DFT results

According to r2SCAN, Y2Al3Si (Pmm2) has an electric field gradient (EFG) Vzz at silicon nuclei of -0.94 ×10²¹ V/m² and an asymmetry parameter η of the Si EFG tensor of 0.75.
At the HSE06 level, Y2NiPdO6 (C2/m, monoclinic) shows a theoretical minimum direct band gap of 2.93 eV.
According to DD-RSH-CAM, Se-site Te (TeSe) (site 3 of 4) in SnGeSe4 (P1, triclinic) (1 in every 24 substituted) has a theoretical largest eigenvalue gap in the neighborhood of the Fermi level of 2.519 eV and a theoretical energy of the lowest unoccupied state relative to the highest occupied state of 2.519 eV.
At the r2SCAN level, VMoZn4 (F-43m) shows a heat of formation of -0.05 eV/atom.
According to r2SCAN+rVV10+SOC, C6H6N2O2Te (P-1) (+1% biaxial strain in the (001) plane) has a theoretical minimum direct band gap of 2.431 eV.
At the r2SCAN+rVV10 level, C17H12BrCl4NO2 (P2_1, monoclinic) shows a C–H nearest-neighbor distance of 1.08 Å, a C–O nearest-neighbor distance of 1.21 Å, a C–N nearest-neighbor distance of 1.32 Å, a nearest-neighbour spacing d(C–C) of 1.38 Å, a C–Cl nearest-neighbor distance of 1.75 Å and a C–Br nearest-neighbor distance of 1.89 Å.
At the r2SCAN level, Hf4AgN2 (Cmcm) shows a mean ε2 over 800–2500 nm (interband only, no Drude term) of 29.
At the r2SCAN+rVV10 level, a CdBr2/HfSeS van der Waals heterostructure shows an areal binding energy of 11.2 meV Å⁻², an interfacial distance of 3.40 Å and an interface dipole Δ of -0.0554 eV.
According to r2SCAN+rVV10, a rhombohedral RbLuO2(10-14)/monoclinic ZnWO4(110) junction has a work of separation (WoS) of 1.20 J/m², a smallest cross-interface atomic separation of 1.86 Å and an interface dipole Δ of -3.37 eV.
At the r2SCAN level, Pt2AgIn (Cmmm, orthorhombic) shows a DOS at EF with SOC of 0.29 per eV per atom.
At the r2SCAN shifted to the HSE06 gap level, K2C5O9N8 (P-1, triclinic) shows a static refractive index n(0) of 1.81, an electronic part of the relative permittivity (εel) of 3.29, a refractive index at 589 nm of 1.89, a long-wavelength refractive-index anisotropy of 0.289, a birefringence at 589 nm of 0.315 and a reciprocal dispersive power of 14.
According to r2SCAN+rVV10 and r2SCAN, MgGaAlTe2Se2 (P1, triclinic) has a conduction-band Fröhlich electron–phonon coupling constant of 0.633, an electron polaron binding energy of 21 meV, an effective mass of the electron polaron of 0.46 m0, an αh of 1.06, a polaron binding energy for holes of 35 meV and a m* (hole polaron) of 1.1 m0.
At the r2SCAN level, GdBN2 (R-3c, rhombohedral) shows an effective mass of holes in the a–b plane of 2.5 m0 and a c-axis hole effective mass of 1.2 m0.
According to HSE06, CaPtLi2 (P4/mmm, tetragonal) (lattice parameters set to CaPtAu2 values) (remark: doubtful) has a mean magnitude of the group velocity on the Fermi surface of 5.873 10⁵ m/s.
According to HSE06, CH8BLiN2O (C2/c, monoclinic) has a theoretical bandgap of 7.13 eV.
At the r2SCAN+rVV10 level, KSbTeO6 (P312, trigonal) shows an atomic volume of 15.5 Å3/atom.
According to RPA@r2SCAN, LaSiBi2 (P4/mmm, tetragonal) has a heat of formation of -0.28 eV/atom.
At the r2SCAN level, La2ZrTiGe2 (P-4m2, tetragonal) shows an atomic volume of 24.5 Å3/atom.
According to r2SCAN+rVV10, Cmcm NiB(111) on Fm-3m CdF2(110) (remark: this method failed a lab check: work of separation) has a work of separation (WoS) of 1.04 J/m².
At the r2SCAN+rVV10 shifted to the HSE06 gap level, Cs2Pd3Te4 (Fmmm) shows a theoretical E_onset − Eg of 0.31 eV, a direct optical absorption onset E_onset at 10 μm⁻¹ of 1.90 eV, a direct-transition absorption coefficient α(589 nm) of 30 per μm and a limiting efficiency of a 0.5-micrometre-thick solar cell based on the direct absorption spectrum of 24.1 %.
According to r2SCAN, Ta6Mo5Ga (Immm) has a DOS at EF with SOC of 0.57 per eV per atom.
According to r2SCAN, Sc2Fe3Si (P6_3/mmc, hexagonal) has a net magnetization of 0.00 μB per atom.
Experimentally, CdS (wurtzite, P63mc) has a linear thermal expansion coefficient of 4 10⁻⁶/K. At the r2SCAN level, cubic CdS (F-43m, cubic) shows a fraction of the positive contribution to thermal expansion canceled by modes with negative Grüneisen parameters at 300 K (r2SCAN) of 49 % and a mean linear thermal expansion coefficient at 300 K within the full quasi-harmonic approximation (r2SCAN) of 4.2 10⁻⁶/K.
At the a hydrogen-like model (on r2SCAN's band mass) level, an Al interstitial (Al_i) in Mg2GeO4 (Fd-3m, cubic) (remark: a hydrogen-like estimate) shows a defect donor level below the conduction band edge of 0.07 eV.